Simulation summary

According to PET-MAD-S 1.6 (machine-learned potential), Sr3W2N6 (space group I4/mmm) has a lowest zone-center optical phonon frequency (negative if imaginary) of -131.8 cm⁻¹. According to r2SCAN, Nb6NiGa (space group Pm-3) has a normalized volume derivative of the magnetic moment, (V/M)(dM/dV) of 1.29 and a K of 180 GPa. According to r2SCAN, Na3Sm2YS6 (space group C2/m) has a formation energy from the elements of -2.12 eV atom⁻¹. At the r2SCAN level, Zr6RhBi2 (space group P-62m) shows a bulk modulus of 115 GPa. According to r2SCAN+rVV10, chromium monoselenide (CrSe) (space group P4/nmm) has a formation energy from the elements of -0.53 eV atom⁻¹. At the r2SCAN level, Zr3RhSe (space group Cmcm) shows a L* of 76, an a* coordinate in CIELAB color space of 0.00, a b* value of 7 and a C* (CIELAB color) of 7. At the r2SCAN level, Ba6ThO8 (space group Fm-3m) shows a density of 5.93 g/cm^3, a decomposition energy (negative if stable) of 32 meV per atom and an atomisation energy per atom of 5.75 eV atom⁻¹. According to r2SCAN+rVV10, C20H16N2O2 (space group P-1) has an elastic shear modulus of 7.2 GPa, an elastic modulus of 18.6 GPa, a Poisson's ratio (μ) of 0.30, a density of 1.42 g/cm^3, a K of 13.0 GPa and a universal anisotropy index (5G_V/GR + KV/KR − 6) of 11. At the r2SCAN+U+rVV10 level, Pb5Mn3Cl16 (space group Cm) shows an energy above the convex hull of 78 meV per atom, a density of 4.19 g/cm^3 and an E_form (SOC) of -1.339 eV atom⁻¹. At the r2SCAN level, monoclinic lanthanum orthovanadate shows an elastic tensor component C44 of 40.4 GPa, an elastic tensor component C55 of 27.5 GPa, an elastic tensor component C66 of 34.9 GPa, an elastic tensor component C15 of 1.6 GPa, an elastic tensor component C25 of -10.6 GPa and an elastic tensor component C35 of -0.2 GPa. According to r2SCAN+rVV10, Pt(111) in contact with TaN-terminated ε-Fe2N-type Ta2N(10−11) (remark: this method failed its lab check) has a W_sep of 3.79 J/m2, a metal–substrate work of adhesion Wa (not exceeding 2σ_metal) of 3.79 J/m2 and a contact angle θ of 37 deg. At the r2SCAN+rVV10 level, Cs2NaYSb2 (space group Ibam) shows a 1D u_rms(Cs) at 298 K of 0.174 Å, a 1D u_rms(Na) at 298 K of 0.161 Å, a 1D u_rms(Y) at 298 K of 0.120 Å and a 1D u_rms(Sb) at 298 K of 0.132 Å. According to HSE06, Pb4ZnSe4Te (space group P3m1) has a calculated band-gap energy of 1.37 eV. According to r2SCAN, Cu3Mg3(AsO4)4 (space group P2_1/c) has an energy above the convex hull of 15 meV per atom, an atomisation energy per atom of 4.48 eV atom⁻¹ and a density of 4.36 g/cm^3. According to r2SCAN, K2NpO4(O2) (space group C2/m) has a Nv at 300 K of 2.6e+20 per cm³, a valence-band separation Ev1 − Ev2 within the VBM spin channel of 0.48 eV and an energy distance to the opposite-spin VBM of 0.33 eV. According to r2SCAN, half-Heusler TiIrAs has an a-axis length of 5.905 Å, a density of 10.16 g/cm^3 and an average nearest-neighbor distance of 2.557 Å. According to rVV10, a sheet of SiC (space group R3m) (1 layer) has a cleavage energy Ecl of 0.42 J/m2. According to r2SCAN+SOC, p-type carriers in CuMg2GaS4 (space group I-42m) has a Seebeck coefficient at 600 K and a carrier concentration of 1e+18 cm⁻³ of 849 μV K⁻¹, a Seebeck coefficient at 600 K and a carrier concentration of 1e+19 cm⁻³ of 651 μV K⁻¹, a Seebeck coefficient at 600 K and a carrier concentration of 1e+20 cm⁻³ of 453 μV K⁻¹ and a Seebeck coefficient at 600 K and a carrier concentration of 1e+21 cm⁻³ of 260 μV K⁻¹. According to r2SCAN+rVV10, K3Ba2UTe6 (space group C2/m) has a mean atomic volume of 40.2 Å³ per atom. According to r2SCAN, LaYPtGa (space group Amm2) has an interband contribution to ε2 at 3 eV of 9.4 and an interband contribution to ε2 at 5 eV of 8.3. At the HSE06 level, KRuBi2O6 (space group R3) (-3.6% biaxial strain in the (0001) plane) shows a magnetic moment per atom of 0.30 μB per atom. According to r2SCAN, Mn2B3 (space group Cmcm) has a product of resistivity and electron mean free path along the least favourable axis of 19.9 ×10⁻¹⁶ Ω m². At the r2SCAN with HSE06 band edges level, Zr_{Er} in TbErAg2Se4 (space group Cmm2) (in the growth environment that most promotes this defect) (remark: further charges may be stable) shows a defect formation enthalpy with the Fermi energy at midgap of 0.92 eV. According to r2SCAN, Mg2IrP (space group Amm2) (remark: metallic, and in good metals electrons carry most of the heat) has a B/G of 2.85, a longitudinal sound velocity of 4.51 km/s, a transverse wave speed cT of 2.20 km/s, an average sound velocity of 2.47 km/s, a θD of 285 K and a κph,min of 0.74 W m⁻¹ K⁻¹. At the r2SCAN level, Ti6WRu5 (space group Immm) shows a formation energy from the elements of -0.67 eV atom⁻¹. According to r2SCAN, Ti2Nb5Rh (space group Pbam) has a density of states at the Fermi energy of 1.19 per eV per atom. At the r2SCAN+rVV10 level, C15H13FO2 (space group P-1) shows a DOS effective mass md* of the conduction band of 10 m_0, a CB effective density of states at 300 K of 8.3e+20 per cm³, an energy distance from the lowest conduction band to the next of 0.10 eV, an effective mass of a hole (m*h) of 5.4 m_0, a hole density-of-states effective mass of 7.4 m_0 and a Nv at 300 K of 5.1e+20 per cm³. According to PBEsol, Sn2Ta3SbO12 (space group P1) has a hole eff. mass (directional harmonic avg.) of 1.268 m_0, a polycrystalline shear modulus in the Voigt-Reuss-Hill approximation of 66.77 GPa, an isotropic Young's modulus in the Voigt–Reuss–Hill (VRH) scheme of 167.2 GPa, an ω_max(Γ) of the simulation cell of 900.2 cm⁻¹, a mixing energy relative to SnSb2O6 and SnTa2O6 in the C2/c structure of -10.13 meV per atom and a νH of 0.252. At the DD-RSH-CAM level, Te vacancy in Cd4Te3Se (space group P-43m) (remark: further charges may be stable) shows a (+2/0) thermodynamic transition level above the valence band edge of 1.19 eV and a (+2/0) thermodynamic transition level below the conduction band edge of 0.65 eV. According to r2SCAN+rVV10, Tl3PbBr5 (space group P212121) has an electron occupation of the 6s subshell per thallium atom of 1.9, a mean energy of the filled thallium 6s states measured from the valence band edge of -3.39 eV, an electron occupation of the 6p subshell per thallium atom of 0.9, an electron occupation of the 6s subshell per lead atom of 2.0, a mean energy of the filled lead 6s states measured from the valence band edge of -6.60 eV and an electron occupation of the 6p subshell per lead atom of 1.4. According to r2SCAN, C40 tantalum digermanide has an unscreened Drude plasma frequency ħω_p of 3.83 eV, a lowest plasmon excitation energy of 19.87 eV, a solar-weighted absorptance of an optically thick sample of 45 %, a luminous transmittance of a 10 nm thick film of 12 %, a width of the hyperbolic region of 0.00 eV and a mean imaginary part of the interband dielectric function from 800 to 2500 nm of 28. At the r2SCAN+rVV10 level, Tl2MgCdBr6 (space group R-3) shows a formation energy from the elements of -1.18 eV atom⁻¹.